Simulation summary

DFT-r2SCAN run on zabuyelite (dilithium carbonate) in #15 finished: unit cell volume = 231.1 Å³, number of formula units Z = 4, volume per atom = 9.630 Å³
DFT-r2SCAN run on perovskite calcium metaplumbate finished: unit cell volume (20 atoms) = 273.6 Å³
vdW-DF3-opt1 run on MgHN in #40 finished: unit cell volume = 114.3 Å³, number of atoms in the cell = 12
DFT-r2SCAN run on LaCeRu4 in F-43m finished: unit cell volume = 438.0 Å³, number of atoms in the cell = 24